According to PET-OMat-S (machine-learned potential), CoCuInBi (Pmc21) (remark: without LO-TO splitting) has a highest optical phonon frequency at Γ of 201 cm⁻¹. At the r2SCAN level, SrIrF6 (Fm-3m) (remark: has imaginary modes; without LO-TO splitting) shows a highest optical phonon frequency at Γ of 656 cm⁻¹. According to Stillinger-Weber (force field), HgZn7S8 (P3m1) (remark: without LO-TO splitting) has a highest optical phonon frequency at Γ of 468 cm⁻¹. At the r2SCAN level, Al2SiSe (I-42d) (remark: without LO-TO splitting) shows a highest optical phonon frequency at Γ of 476 cm⁻¹. According to SOGGA, YInTe2 (R-3m) (remark: without LO-TO splitting) has a highest optical phonon frequency at Γ of 185 cm⁻¹. According to r2SCAN, hexagonal tungsten carbide (+4.5% shear, axes [0001] and [11-20]) (remark: without LO-TO splitting) has a highest optical phonon frequency at Γ of 657 cm⁻¹. At the HSE06+D3(BJ) level, 2H-niobium diselenide (+1.5% shear, axes [1-100] and [0001]) (remark: without LO-TO splitting) shows a highest optical phonon frequency at Γ of 326 cm⁻¹. According to r2SCAN, InGa2N3 (Cc) (remark: without LO-TO splitting) has a highest optical phonon frequency at Γ of 664 cm⁻¹. According to rVV10, C3H3IN2O3 (P21/m) (remark: without LO-TO splitting) has a highest optical phonon frequency at Γ of 3107 cm⁻¹. According to PBEsol, Ca4Se3Te (I4/mmm) (remark: without LO-TO splitting) has a highest optical phonon frequency at Γ of 233 cm⁻¹. According to r2SCAN, In2(TeO3)3 (Pnma) (remark: without LO-TO splitting) has a highest optical phonon frequency at Γ of 731 cm⁻¹. According to r2SCAN, KTlPb2Br6 (R3) (remark: without LO-TO splitting) has a highest optical phonon frequency at Γ of 148 cm⁻¹. At the PBEsol level, Ir4GeSi (P4mm) (remark: without LO-TO splitting) shows a highest optical phonon frequency at Γ of 465 cm⁻¹. At the MACE-MPA-0+D3(BJ) (machine-learned potential) level, POFCl2 (P21/c) (at a pressure of 4 GPa) (remark: without LO-TO splitting) shows a highest optical phonon frequency at Γ of 1262 cm⁻¹. According to r2SCAN, NaO3 (Imm2) (remark: without LO-TO splitting) has a highest optical phonon frequency at Γ of 1101 cm⁻¹. According to MACE-MPA-0 (machine-learned potential), Cu6AlGaPtO8 (F-43m) (remark: without LO-TO splitting) has a highest optical phonon frequency at Γ of 690 cm⁻¹.